At the r²SCAN+rVV10 with HSE06 band edges level, R-3m Ba3V2O8(01-12) on Pnma Sb2S3(100) shows a barrier height for holes going from Ba₃V₂O₈ to Sb₂S₃ of -2.18 eV and a barrier height for electrons going from Sb₂S₃ to Ba₃V₂O₈ of 1.38 eV.